BaGaPd2 in Pmmn was studied in DFT (r2SCAN), where its unit cell volume (Z = 2) equals 189.0 Å³. La2Re2O7 in Fd-3m was studied in DFT (r2SCAN), where its unit cell volume equals 1184 Å³, its number of atoms in the cell equals 88 and its volume per atom equals 13.46 Å³. Al2As4MgSi in Pc was studied in r2SCANh, where its cell volume (16 atoms) equals 369.0 Å³. AgCl6K2Lu in Fm-3m was studied in hybrid DFT (HSE06), where its cell volume equals 1187 Å³, its number of formula units Z equals 4 and its volume per atom equals 29.67 Å³.